Simulation summary

r²SCAN predicts that HfLi2N2 [R-3m] has a total spin moment per formula unit of 0.00 μB.
r²SCAN gives In3C2 [P321] a net moment of 0.00 μB/formula unit.
r²SCAN gives SrSi2 [R-3m] a magnetic moment of 0.00 μB/formula unit.
r²SCAN predicts that CuRaO2 [Cmcm] has a magnetic moment of 0.00 μB/formula unit.
r2SCAN+rVV10 gives Ba2OIBr [Ima2] a total magnetic moment of 0.00 μB per formula unit.
PBE gives WScC2 [R-3m] a magnetic moment per formula unit of 0.00 μB.
r2SCAN+rVV10 predicts that Au2Ca5Te2 [R-3m] has a total magnetic moment per formula unit of 0.80 μB.
r²SCAN gives Ir7Mn4Ge6 [Im-3m] a net magnetic moment of 18.48 μB/formula unit.
PBEsol+SOC gives Fe2Co2Al7 [C2/m] a net magnetic moment of 1.93 μB per formula unit.
PBE+U gives HgEuCa [Pnma] (remark: another spin order may be lower) a total magnetic moment of 7.70 μB/formula unit.
r2SCAN+rVV10 predicts that In27SbP26 [F-43m] has a total spin moment of 0.00 μB/formula unit.
r²SCAN gives CdHg [P6/mmm] a total magnetic moment of 0.00 μB per formula unit.
r²SCAN gives CdLi3 [Pm-3m] a net magnetisation of 0.00 μB per formula unit.
PBEsol gives RbIn4P2 [I4/mmm] a net magnetic moment of 0.00 μB/formula unit.
r²SCAN predicts that CsMgCl3·6H2O [C2/c] has a net moment of 0.00 μB/formula unit.
PBEsol gives OsRe3V4 [Im-3m] a net moment per formula unit of 0.00 μB.